Calculated properties

[r²SCAN+rVV10 shifted to the HSE06 gap] BaGeSe2 in Pmc21: computed E_onset − Eg = 0.09 eV, direct absorption onset at α = 10 μm⁻¹ = 1.85 eV, 589 nm absorption coefficient due to k-conserving transitions = 16 per μm, limiting efficiency of a 0.5-micrometre-thick solar cell based on the direct absorption spectrum = 30.6 %